DFT results

Ru₅FeNb₆ (space group C2/m, no. 12) was studied in r2SCAN, where its density of states at the Fermi level equals 0.92 per eV per atom.
Within r2SCAN, baria (space group P6₃/mmc, no. 194) is found to have a net magnetic moment μ of 0.00 Bohr magnetons per atom.